## F5 S2 V1 [P1, No. 1]
r2SCAN+U+rVV10 results
magnetic moment: 0.00 μB per formula unit

## ScFe2 intermetallic [Fd-3m, No. 227]
vdW-DF-C09 results
magnetic moment: 2.53 μB per formula unit

## sodium lithium chloride (NaLi2Cl3) [P4_2/mnm, No. 136]
r²SCAN results
magnetic moment: 0.00 μB per formula unit

## LaMg11Cd intermetallic [C2/m, No. 12]
r²SCAN results
magnetic moment: 0.00 μB per formula unit

## samarium thallium selenide (SmTlSe2) [R-3m, No. 166]
PBEsol results
remark: other calculations of this phase find no net moment
magnetic moment: 5.09 μB per formula unit

## O3 S1 Sr1 [P2_1/m, No. 11]
PBE results
magnetic moment: 0.00 μB per formula unit

## indium iron chromium oxide (InFeCrO4) [R3m, No. 160]
PBE results
remark: another spin order may be lower
magnetic moment: 7.46 μB per formula unit

## niobium technetium oxide (NbTcO6) [P1, No. 1]
vdW-DF-cx results
magnetic moment: 0.00 μB per formula unit

## cadmium nickel oxide (Cd3Ni4O8) [R-3m, No. 166]
r²SCAN results
magnetic moment: 0.00 μB per formula unit

## MnRhPdIn intermetallic [I-4m2, No. 119]
r2SCAN+rVV10 results
magnetic moment: 0.00 μB per formula unit

## barium hafnium zirconium oxide (Ba8Hf3Zr5O24) [Pm-3m, No. 221]
r²SCAN results
magnetic moment: 0.00 μB per formula unit

## Ge7 Ni1 Sn24 Te32 [R3m, No. 160]
r2SCAN+rVV10 results
remark: the magnetic order is undecided
magnetic moment: 0.00 μB per formula unit

## Cs2CdNiF6 [Fm-3m]
LDA+U results
remark: not the ground state
magnetic moment: 2.0 μB per formula unit

## As1 K1 O3 [P2_12_12_1, No. 19]
r²SCAN results
magnetic moment: 0.00 μB per formula unit

## hafnium nickel boride (Hf4NiB) [P6_3/mmc, No. 194]
r²SCAN results
magnetic moment: 0.00 μB per formula unit

## LaAg3Sn2 intermetallic [C2/m, No. 12]
r2SCAN+rVV10 results
magnetic moment: 0.00 μB per formula unit

## Ca5Al2 intermetallic [Ibam, No. 72]
r²SCAN results
magnetic moment: 0.00 μB per formula unit

## calcium hafnium niobium oxide (Ca24Hf3NbO32) [P4/mmm, No. 123]
r²SCAN results
remark: the magnetic order is undecided
magnetic moment: 1.00 μB per formula unit

## Br3 Cd2 Cl5 Cs4 [Pm, No. 6]
r²SCAN results
magnetic moment: 0.00 μB per formula unit

## Po1 Sn1 [P-3m1, No. 164]
r2SCAN+rVV10 results
magnetic moment: 0.00 μB per formula unit

## thallium iridium oxide (Tl4IrO4) [C2/m, No. 12]
PBEsol results
remark: another spin order may be lower
magnetic moment: 2.24 μB per formula unit

## K4FeNi3F12 [Cmmm]
r²SCAN results
remark: another spin order may be lower
magnetic moment: 1.90 μB per formula unit

## yttrium actinium cobalt oxide (YAc2CoO6) [R-3, No. 148]
r2SCAN+U results
magnetic moment: 0.00 μB per formula unit

## Cl6 Ge2 Ni1 [P-3, No. 147]
r2SCAN+rVV10 results
remark: another spin order may be lower
magnetic moment: 2.00 μB per formula unit

## VFeIr2 intermetallic [P4/mmm, No. 123]
r²SCAN results
magnetic moment: 1.8 μB per formula unit

## iron titanium vanadium oxide (FeTi16V7O40) [P-1, No. 2]
r2SCAN+U results
remark: the magnetic order is undecided
magnetic moment: 1.00 μB per formula unit

## potassium cadmium phosphide (KCd4P3) [R-3m, No. 166]
r2SCAN+rVV10 results
magnetic moment: 0.00 μB per formula unit

## (C4H14N2)(ClO4)2 [C2/m, No. 12]
r2SCAN+D4 results
magnetic moment: 0.00 μB per formula unit

## manganese titanium fluoride (MnTi2F9) [C2/m, No. 12]
r2SCAN+U results
magnetic moment: 6.0 μB per formula unit

## lutetium iridium carbide (LuIrC) [P2_13, No. 198]
PBE results
magnetic moment: 0.00 μB per formula unit

## Tl3AsSe3 [R3m]
r2SCAN+rVV10 results
magnetic moment: 0.00 μB per formula unit

## lead thorium oxide (PbThO4) [C2/c, No. 15]
HSE06+D3 results
magnetic moment: 0.00 μB per formula unit